PBEsol run on orthorhombic ZrCoGa2 [Cmcm] finished: formation energy from the elements = -0.6 eV per atom
HSE06+BSE run on monoclinic Ba2N6BrCl [Pm] finished: ground-state direct-exciton binding energy = 2.446 eV, index of refraction at 589 nm (excitons included) = 1.933
LDA run on tetragonal NbSnAs [P4/nmm] finished: calculated VBM–CBM gap = 0.0 eV
r2SCAN run on orthorhombic Sr6Al2Bi [Immm] finished: DOS at EF = 0.48 per eV per atom
r2SCAN run on tetragonal La2Ir3AgSn4 [P-4m2], 193Ir Mössbauer spectroscopy finished: mean isomer shift δ with respect to metallic iridium = -0.01 mm/s
r2SCAN run on rhombohedral Li2Mg3Si2 [R-3m], (0001) facet finished: E_surf = 0.8 J m⁻²
r²SCAN+rVV10 run on triclinic C15H15O2RuS [P-1] finished: average Bader charge of Ru = 0.78 e, average Bader charge of H = 0.05 e, average Bader charge of C = 0.05 e, average Bader charge of O = -1.21 e, average Bader charge of S = 0.20 e
r2SCAN run on Na2LiUSe4 [Fmmm] finished: b-axis hole mass mh,b = 1.4 mₑ, effective mass of holes in the c direction = 1.6 mₑ, a-axis hole mass mh,a = 2.4 mₑ